{"formula": "gamma-InSe", "xc": "rVV10", "unit cell volume (hexagonal axes, 12 atoms) [Å³]": 369.2}
{"formula": "HgCd4Te5", "sg": "I-4", "xc": "r2SCAN+rVV10", "unit cell volume [Å³]": 692.6, "number of formula units Z": 2, "volume per atom [Å³]": 34.63}
{"formula": "Li2Ga2S3Se", "sg": "C2", "xc": "PET-OMat-S+D3(BJ) (machine-learned potential)", "unit cell volume [Å³]": 324.0, "number of formula units Z": 2}
{"formula": "KEuSiS4", "sg": "P2_1", "xc": "r2SCAN+D3", "unit cell volume [Å³]": 348.7, "number of atoms in the cell": 14, "volume per atom [Å³]": 24.91}